Calculated properties

Formula & Space group & Functional & Remark & Result \\
\hline
FeO$_{4}$SiSr & I$\bar{4}$, No. 82 & r²SCAN+rVV10 & - & net magnetic moment 0.00 μB/formula unit \\
Nb$_{2}$O$_{7}$Sr$_{3}$ & I4/mmm, No. 139 & r2SCAN & - & total spin moment per formula unit 0.00 μB \\
Ca$_{2}$HgN & P6$_{3}$/mmc, No. 194 & r²SCAN+rVV10 & - & net moment 0.00 μB/formula unit \\
FeO$_{4}$Ta & P2/c, No. 13 & PBE & - & total spin moment 0.00 μB per formula unit \\
SrPt3O6 & Cmmm & r²SCANh & - & net moment m per formula unit 0.00 μ_B \\
antifluorite Li$_{2}$Se & Fm$\bar{3}$m, No. 225 & r²SCAN+rVV10 & - & total moment μ$_{tot}$ 0.00 μB per formula unit \\
BiCr$_{6}$O$_{12}$Sb & F$\bar{4}$3m, No. 216 & PBE+U & another spin order may be lower & net moment per formula unit 20.0 μB \\
FeNb2O6 & C2/m & SCAN+rVV10 & other calculations of this phase find no net moment & total magnetic moment per formula unit 4.00 μB \\
CaCrO$_{5}$P & C2/c, No. 15 & r²SCAN+U & - & net magnetic moment 0.00 μB per formula unit \\
CrFe$_{2}$Rh & I4/mmm, No. 139 & r²SCAN-L & doubtful & total spin moment 2.75 μB per formula unit \\
TiV5B2 & Pmmn & PBE & - & net magnetic moment 0.00 μB/formula unit \\
LiO$_{2}$V & I4$_{1}$/amd, No. 141 & r²SCAN+U & - & magnetic moment 0.00 μB per formula unit \\
Fe$_{2}$GaGe$_{7}$Mg$_{11}$Mn$_{7}$O$_{40}$RhTi & R3m, No. 160 & r²SCAN+U & the magnetic order is undecided & magnetic moment per formula unit 15.00 μB \\
CO$_{2}$Ti$_{6}$ & P$\bar{3}$1m, No. 162 & r2SCAN & - & total magnetic moment 0.00 μB/formula unit \\
Fe$_{3}$W & Pm$\bar{3}$m, No. 221 & HSE06 & doubtful: the cell isn't fully relaxed; another spin order may be lower & total spin moment 8.69 μB per formula unit \\
PbPdY & F$\bar{4}$3m, No. 216 & r2SCAN & - & magnetic moment per formula unit 0.00 μB \\
Bi$_{2}$CoRb$_{2}$ & Cmcm, No. 63 & PBE & another spin order may be lower & magnetic moment 1.19 μB/formula unit \\
OsSi$_{3}$Ta$_{5}$ & P6$_{3}$/mcm, No. 193 & r2SCAN & - & magnetic moment per formula unit 0.00 μB \\
Cr$_{2}$LiO$_{6}$Ti & P1, No. 1 & r²SCAN+U & - & magnetic moment 5.0 μB/formula unit \\
ErNbSi & P4/nmm, No. 129 & HSE06 & doubtful: the run may have ended in a false, metastable or unconverged electronic or spin state & net moment per formula unit 2.32 μB \\
Ca$_{2}$HfMoO$_{6}$ & P2$_{1}$/c, No. 14 & r²SCAN+U & - & total spin moment 0.00 μB/formula unit \\
BCFe$_{2}$Ru & Pnnm, No. 58 & PBE & another spin order may be lower & total spin moment per formula unit 3.76 μB \\
Ni$_{10}$ScSr & Pmmm, No. 47 & r2SCAN & - & magnetic moment 4.49 μB/formula unit \\
K$_{2}$O$_{8}$S$_{2}$Sr & R$\bar{3}$m, No. 166 & r²SCAN+rVV10 & - & total spin moment 0.00 μB per formula unit \\
Cl$_{10}$K$_{4}$OW$_{2}$ & I4/mmm, No. 139 & r²SCAN+U+rVV10 & - & total magnetic moment per formula unit 0.00 μB \\
Cs$_{2}$O$_{3}$Th & Cmc2$_{1}$, No. 36 & r²SCAN+rVV10 & - & total magnetic moment 0.00 μB per formula unit \\
AlFe$_{6}$Si & R$\bar{3}$m, No. 166 & r²SCAN+rVV10 & another spin order may be lower & total magnetic moment 13.92 μB/formula unit \\
BaO$_{8}$Re$_{2}$ & Fddd, No. 70 & r2SCAN & - & total magnetic moment 0.00 μB per formula unit \\
BrCdCl$_{2}$FH$_{4}$O & C2/m, No. 12 & r²SCAN+rVV10 & - & magnetic moment 0.00 μB/formula unit \\
Mo$_{2}$O$_{7}$Tl$_{2}$ & P$\bar{1}$, No. 2 & r²SCAN+rVV10 & - & magnetic moment 0.00 μB/formula unit \\
IrKO$_{4}$Y & I4mm, No. 107 & PBE & - & total magnetic moment per formula unit 0.00 μB \\
AlGe$_{3}$Pt$_{4}$ & Pm, No. 6 & r2SCAN & - & magnetic moment 0.00 μB per formula unit \\